Calculated properties

Formula  Symmetry  Functional  Remark  Result
Cu3Au-type Ni3Mn  -  optB88-vdW  -  unit cell volume 44.93 Å³; number of formula units Z 1
monoclinic Ni3NaK2O6  C2/m  r2SCAN+U  -  unit cell volume (Z = 2) 266.9 Å³
monoclinic ordered Sc0.75Al0.25N  C2/m  PET-OMAD-S+D3(BJ) (machine-learned potential)  -  unit cell volume (16 atoms) 163.5 Å³
monoclinic YHoRb2S4  P2/m  r2SCAN+rVV10  -  unit cell volume 214.2 Å³; number of formula units Z 1
InGa2As3  P3m1  DFT-PBEsol  -  unit cell volume (6 atoms) 147.3 Å³; volume per atom 24.55 Å³
monoclinic Mo2S3  P2_1/m  HSEsol  -  unit cell volume 158.3 Å³; number of atoms in the cell 10
La2Zn4Ga3Al  P-4m2  DFT-r2SCAN  -  unit cell volume 195.2 Å³; number of formula units Z 1
tetragonal HgAg2I4  I-4  DFT-PBE  -  unit cell volume 560.6 Å³; number of formula units Z 2; volume per atom 40.04 Å³
cubic InAg4Li3  Im-3m  DFT-r2SCAN  -  unit cell volume (16 atoms) 270.1 Å³
rhombohedral ZnCd2TeO6  R3  r2SCAN+rVV10  -  unit cell volume (hexagonal axes) 366.0 Å³; number of formula units Z 3; volume per atom 12.20 Å³
W2Ir3Zn  P-6m2  DFT-r2SCAN  -  unit cell volume 87.78 Å³; number of atoms in the cell 6
monoclinic Cu3La4Ge2O6  C2/m  DFT-r2SCAN  -  unit cell volume 958.8 Å³; number of formula units Z 4
tetragonal Pt2Ti2Mg  P4/mbm  EAM (force field)  doubtful: it relaxed to a cell whose proportions differ from the given one's by over 8%  unit cell volume (Z = 2) 178.0 Å³; volume per atom 17.80 Å³
KSbS2  C2/c  DFT-PBEsol  -  unit cell volume 458.3 Å³; number of formula units Z 4; volume per atom 28.65 Å³
trigonal BiIr2O6  P-31m  MACE-MPA-0 (machine-learned potential)  not the ground state  unit cell volume (9 atoms) 120.9 Å³; volume per atom 13.44 Å³
trigonal RbGeVCl6  P312  DFT-PBEsol  -  unit cell volume 263.1 Å³; number of atoms in the cell 9
monoclinic Mg3Sc4Si2  P2/m  DFT-r2SCAN  -  unit cell volume 191.6 Å³; number of formula units Z 1
tetragonal In2Ru2LaB  P4/mmm  SCAN  -  unit cell volume 110.8 Å³; number of formula units Z 1
rhombohedral Sn4PdIr2  R-3m  DFT-r2SCAN  -  unit cell volume (hexagonal axes) 432.2 Å³; number of atoms in the cell 21
Ga4TeS3  P1  SevenNet-0+D3(BJ) (machine-learned potential)  -  unit cell volume 188.7 Å³; number of atoms in the cell 8
tetragonal CuPt5  P4/mmm  SevenNet-l3i5 (machine-learned potential)  -  unit cell volume 89.89 Å³; number of formula units Z 1
Ga2TeS  P4/mmm  DFT-PBEsol  -  unit cell volume 84.94 Å³; number of formula units Z 1; volume per atom 21.24 Å³
trigonal InPt3Sc2  P-3m1  DFT-r2SCAN  -  unit cell volume (Z = 2) 211.4 Å³
orthorhombic AlSrSi5  Pnma  DFT-r2SCAN  -  unit cell volume (Z = 4) 571.5 Å³
rhombohedral GaAlSrB2O7  R3  DFT-PBEsol  -  unit cell volume (hexagonal axes) 513.2 Å³; number of atoms in the cell 36
Cs2TeI6  Fm-3m  AM05  -  unit cell volume (36 atoms) 1712 Å³
orthorhombic RhSbS  Pmn2_1  DFT-r2SCAN  -  unit cell volume (Z = 2) 115.5 Å³
hexagonal In2TlKC2  P-6m2  DFT-r2SCAN  -  unit cell volume 131.0 Å³; number of formula units Z 1; volume per atom 21.84 Å³
BiNbO4  I41/amd  r2SCAN+rVV10  -  unit cell volume 372.5 Å³; number of atoms in the cell 24
monoclinic PbGe2Cl6  C2/m  DFT-r2SCAN  -  unit cell volume 616.0 Å³; number of formula units Z 2; volume per atom 34.22 Å³
AlB2N3  Cmc21  DFT-PBEsol  -  unit cell volume (24 atoms) 172.9 Å³
tetragonal RuZrSr2O6  I4/m  DFT-PBE  -  unit cell volume 268.9 Å³; number of atoms in the cell 20